Computed values

InAl5N6 (P3m1) was studied in PET-MAD-S 1.6 (machine-learned potential), where its unit cell volume equals 134.8 Å³, its number of atoms in the cell equals 12 and its volume per atom equals 11.23 Å³.
Li3Sm3Te2O12 (Ia-3d) was studied in r²SCANh, where its unit cell volume equals 1920 Å³, its number of formula units Z equals 8 and its volume per atom equals 12.00 Å³.
Within r²SCAN, In5Ga (C2/m) is found to have a unit cell volume (Z = 2) of 299.9 Å³.
WRu2Cu (P4/mmm) was studied in mBEEF, where its unit cell volume equals 54.02 Å³, its number of formula units Z equals 1 and its volume per atom equals 13.50 Å³.
Si7C (P-43m) was studied in r²SCAN, where its unit cell volume (8 atoms) equals 138.4 Å³.
BaPdAuGa (R3m) was studied in PBEsol, where its unit cell volume (hexagonal axes, Z = 3) equals 286.8 Å³.
K2LiGaF6 (Fm-3m) was studied in r²SCAN, where its unit cell volume equals 497.6 Å³ and its number of formula units Z equals 4.
Within r²SCAN, SrSnP (P21/m) is found to have a unit cell volume of 169.0 Å³ and a number of atoms in the cell of 6.